Computed values

r2SCAN+U+rVV10 run on FeRhO2(SO4) (P21/c) finished: unit cell volume = 767.5 Å³, number of formula units Z = 8
r2SCAN+rVV10 run on Ba₃Te₂F₂ (C2/m) finished: unit cell volume = 435.5 Å³, number of atoms in the cell = 14, volume per atom = 31.11 Å³
r2SCAN meta-GGA run on MgLa₂HfO₆ (R-3) finished: unit cell volume (hexagonal axes, 30 atoms) = 389.4 Å³
GGA-PBEsol run on cubic germanium(II) selenide finished: unit cell volume (8 atoms) = 172.1 Å³
vdW-DF2 run on YMo₆S₈ (R-3) finished: unit cell volume (hexagonal axes, Z = 3) = 895.0 Å³, volume per atom = 19.89 Å³
r2SCAN+rVV10 run on Pb₄CdTe₅ (I4/m) finished: unit cell volume = 656.8 Å³, number of formula units Z = 2
r2SCAN meta-GGA run on BaCaRuAlO₆ (F-43m) (remark: not the ground state) finished: unit cell volume = 465.1 Å³, number of formula units Z = 4
GGA-PBE run on K₄MoPtF₁₂ (R-3m) finished: unit cell volume (hexagonal axes) = 939.5 Å³, number of atoms in the cell = 54